First-principles data

We ran PBE on Ge₃N₈Si₃ [Pm] and found that its volume of the unit cell is 162.7 Å³ and its number of formula units Z is 1. We ran r2SCAN on As₂Ga₄InP₃ [R3m] and found that its volume of the unit cell (hexagonal axes, 30 atoms) is 669.4 Å³. When MgTi₃ [Pm3̄m] is calculated with r2SCAN, the volume of the unit cell (4 atoms) is 72.92 Å³. We ran r2SCAN on OSc₃ [P6₃22] and found that its volume of the unit cell (Z = 2) is 144.1 Å³.